Calculated properties

Formula; Symmetry; Functional; Result; lab value
CsPuVI6; P312; HSE; "maximum absolute local magnetic moment on Pu (atomic-sphere integration) 4.91 μ_B; maximum absolute local magnetic moment on V (atomic-sphere integration) 2.70 μ_B"; -
monoclinic TiYO3; Cc, monoclinic; HSE; maximum absolute local magnetic moment on Ti (atomic-sphere integration) 0.66 μ_B; TiYO3 (Pnma): ordered moment = 0.77 μB (powder, for Ti, low temperature, neutron diffraction)
trigonal RhCoAcO6; P312, trigonal; HSE; "maximum absolute local magnetic moment on Rh (atomic-sphere integration) 1.14 μ_B; maximum absolute local magnetic moment on O (atomic-sphere integration) 0.21 μ_B; maximum absolute local magnetic moment on Co (atomic-sphere integration) 0.13 μ_B"; -
monoclinic VCa2O4; P21/c, monoclinic; HSE; maximum absolute local magnetic moment on V (atomic-sphere integration) 0.69 μ_B; -